Calculated properties

crystal; functional; remark; κ_e + κ_L at 600 K [W/(m·K)]
amorphous Hf₃Cu₂; r²SCAN; "a learned potential made the glass; this method failed its lab check"; 8.22
amorphous zirconium-niobium-boron (67 at.% Zr, 11 at.% Nb and 22 at.% B); r²SCAN; "a learned potential made the glass; this method failed its lab check"; 9.66
amorphous Zr67W28Ir5; r²SCAN; "a learned potential made the glass; some cells are partly ordered; this method failed its lab check"; 10.5